DFT results

formula	symmetry	functional	result
Nd2 O9 Tb4	P2/m, no. 10	r2SCAN meta-GGA	cell volume V (30 atoms) 429.3 Å³
Hf3Zr3C2N4	Pm	r2SCAN meta-GGA	cell volume V 145.4 Å³; number of atoms in the cell 12
C14H10N4O4	P-1, no. 2	HSE06+D3(BJ)	cell volume V (Z = 1) 337.6 Å³
Lu4FeZn3	P4/mmm	MS1	cell volume V (Z = 1) 157.2 Å³
Au7 Ca1 Ga2 Sn2	Cmmm, no. 65	r2SCAN meta-GGA	cell volume V (24 atoms) 483.6 Å³
Br2 Cl3 Cs1 Pb2	I4cm, no. 108	DFT (PBE)	unit cell volume 1105 Å³; number of atoms in the cell 32
betaII-Li2FeSiO4	-	r2SCAN meta-GGA	unit cell volume (Z = 2) 163.2 Å³
Ag1 Au1 Ca6 Sn4	I4/mmm, no. 139	r2SCAN meta-GGA	unit cell volume 639.6 Å³; number of formula units Z 2; volume per atom 26.65 Å³
CaRhSn	P4/nmm	DFT (PBEsol)	unit-cell volume 135.5 Å³; number of atoms in the cell 6
wolframite-type InVO4	-	DFT (PBEsol)	unit cell volume (12 atoms) 131.7 Å³
Re2 S3 Se1	P3m1, no. 156	PBE+D3(BJ)	unit-cell volume 103.7 Å³; number of formula units Z 1; volume per atom 17.29 Å³
Cu1 In3 Pd2	P-3m1, no. 164	SevenNet-0 (machine-learned potential)	cell volume 107.1 Å³; number of atoms in the cell 6
Ta3Ru	Pm-3n	r2SCAN meta-GGA	volume of the unit cell (8 atoms) 135.8 Å³; volume per atom 16.98 Å³
Ag3 Mg4 Tl1	Im-3m, no. 229	DFT (PBEsol)	unit cell volume 302.2 Å³; number of atoms in the cell 16
Ba3GeO	Pm-3m	rMS-RPBEl	unit cell volume (5 atoms) 158.0 Å³; volume per atom 31.60 Å³
Hg4 Mg1 S4 Te1	I-4m2, no. 119	DFT (PBEsol)	volume of the unit cell 529.8 Å³; number of formula units Z 2; volume per atom 26.49 Å³